compound  space group  system  method  result
Ca-Pt-Zn-Al compound Ca2Pt4ZnAl3  P-4m2  -  r2SCAN meta-GGA  unscreened Drude ħω_p 4.11 eV; smallest eigenvalue of the unscreened plasma frequency tensor 3.77 eV; first (lowest) plasmon energy 13.77 eV; negative of the ratio of the real to the imaginary part of the permittivity at 633 nm 0.72; fraction of incident sunlight absorbed by an opaque specimen 32 %; visible transmittance T_vis at a film thickness of 10 nm 31 %
Ta2Pt  I4/mmm  -  GGA-PBEsol  E_f -0.4 eV atom⁻¹
BaFe2(PO4)2  P1  at 300 K  r²SCAN+U  cubic anharmonic force as a percentage of the harmonic force at classical thermal displacements 14; percent 4-phonon contribution to τ⁻¹ of heat-carrying phonons 7; coherences' conductivity κ_C as a percentage of total lattice thermal conductivity 10
BiSc(BO3)2  R-3  self-trapped hole  r2SCAN meta-GGA  self-trapping energy 0.49 eV; level position above the VBM 1.33 eV; lattice deformation energy 0.84 eV
Ag2MgSiS4  Pmn21  carriers: holes, per-atom: 0.1  r2SCAN meta-GGA  r2SCAN-calculated critical temperature for superconductivity at a hole doping level of 0.1 per atom 0.5 K; r2SCAN superconducting transition temperature from anisotropic theory with 0.1 holes per atom 0.6 K; r2SCAN electron-phonon coupling constant λ at a doping of 0.1 holes per atom 0.44; Allen–Dynes log-average phonon frequency (0.1 holes/atom, r2SCAN) 8.7 meV
Hf-Zr-Ru compound HfZrRu  I4mm  -  r2SCAN meta-GGA  interstitial electron count per f.u. 0.08
BaBiO(AsO4)  P-1  -  GW (G0W0 from r²SCAN)  computed VBM–CBM gap 5.7 eV
monoclinic zirconium dioxide  P21/c  nearest-neighbor C_O–Sr_Zr pair  HSE06 hybrid DFT  metastable transition level ε(3+/2+) measured from the VBM 2.16 eV; metastable transition level ε(3+/2+) measured down from the CBM 3.04 eV; metastable transition level ε(2+/+) measured from the VBM 3.29 eV; metastable transition level ε(2+/+) measured down from the CBM 1.92 eV; metastable transition level ε(+/0) measured from the VBM 3.21 eV; metastable transition level ε(+/0) measured down from the CBM 2.00 eV